Within HSE06 with spin–orbit coupling, electrons in Cs2PaF7 [C2/c] (remark: The electrons are so heavy that they may hop rather than move in bands, which the calculation assumes) is found to have a max. power factor/τ (T = 300 K) of 0.45 ×10¹⁰ W/(m K² s), a max. power factor/τ (T = 600 K) of 0.60 ×10¹⁰ W/(m K² s) and a max. power factor/τ (T = 900 K) of 0.58 ×10¹⁰ W/(m K² s).